DFT results

Au<sub>3</sub>SbSeTe<sub>3</sub> in R3m by MACE-MPA-0 (machine-learned potential) → unit cell volume (hexagonal axes) 654.5 Å³, number of atoms in the cell 24
Co<sub>5</sub>Al<sub>4</sub> in I4/mmm by PBEsol → volume of the conventional unit cell 212.0 Å³, number of atoms in the cell 18, volume per atom 11.78 Å³
Pd<sub>2</sub>SiGe<sub>2</sub> in R3m by PBEsol → volume of the unit cell (hexagonal axes) 608.7 Å³, number of formula units Z 6
WCo<sub>3</sub>Si<sub>5</sub> in I-4m2 by GFN1-xTB (tight binding) → cell volume (Z = 2) 259.0 Å³
Pd<sub>4</sub>CuAuSn<sub>4</sub> in C2/m by HSE06 → unit cell volume (Z = 2) 382.3 Å³
AgBiSb<sub>2</sub>Te<sub>4</sub> in Fmmm by r²SCAN → unit cell volume (32 atoms) 976.2 Å³, volume per atom 30.51 Å³
Cu<sub>2</sub>SnSb in R-3m by MS-PBEl → unit cell volume (hexagonal axes) 230.2 Å³, number of atoms in the cell 12, volume per atom 19.19 Å³
Mg<sub>4</sub>ZnCd<sub>3</sub>S<sub>8</sub> in P1 by PET-OMat-S (machine-learned potential) → unit cell volume 381.2 Å³, number of formula units Z 1